Simulation summary

Formula	Symmetry	Functional	Result
Tl2Ba4Cu2HgO10	I4/mmm	r²SCAN+U	formation enthalpy -1.76 eV atom⁻¹
Ba6PdP	C2/m	r²SCAN+rVV10	formation enthalpy -0.49 eV atom⁻¹
monoclinic PuTcF<sub>7</sub>	P2<sub>1</sub>, No. 4	r²SCAN	net magnetic moment μ 0.22 μB per atom
monoclinic SnNbF<sub>6</sub>	C2/m, No. 12	r²SCAN	average Bader charge of Sn 1.74 e; average Bader charge of Nb 2.73 e; average Bader charge of F -0.75 e
monoclinic Au<sub>5</sub>Si<sub>2</sub>Te<sub>7</sub>	C2, No. 5	r²SCAN+rVV10	Bader volume averaged over Au sites 28.3 Å³; Bader volume averaged over Si sites 18.1 Å³; Bader volume averaged over Te sites 32.6 Å³
Ca6ZrO8	Fm-3m	r²SCAN+U, scaled to measurement	r2SCAN+U-derived photon energy of Mn(II) emission 2.04 eV
monoclinic CrAgTe<sub>4</sub>	P2/m, No. 10	MACE-MPA-0 (machine-learned potential)	Hill-averaged shear modulus G<sub>H</sub> 13.62 GPa; isotropic Young's modulus in the Voigt–Reuss–Hill (VRH) scheme 34.66 GPa; max. Γ phonon freq. (computed cell) 203.3 cm-1; Poisson's ratio ν<sub>H</sub> in the Hill approximation 0.272; longitudinal wave speed c<sub>L</sub> in a polycrystal 2.600 km/s; isotropic aggregate V<sub>S</sub> 1.454 km/s
tetragonal Tm<sub>2</sub>Pd<sub>2</sub>In	P4/mbm, No. 127	r²SCAN	reflectance at 450 nm 49 %; reflectance at 550 nm 50 %; reflectance at 633 nm 54 %; reflectance at 650 nm 56 %